Q: What does DFT-r2SCAN give for the (210) surface of Zn2Ge2AsP3 (space group C2)?
A: The surface energy is 0.88 J/m².

Task: estimate the r2SCAN+rVV10 result for the (2 1 1) surface of B2 ScZn.
Answer: surface energy 1.74 J/m²

Q: What does r2SCAN+rVV10 give for the (1 0 1) surface of CdIn2SiAs4 (space group I-42m, #121)?
A: The surface energy is 0.87 J/m².

Q: What does DFT-r2SCAN give for the (0001) surface of CaNdCo2 (space group R3m, #160)?
A: The surface energy is 0.43 J/m².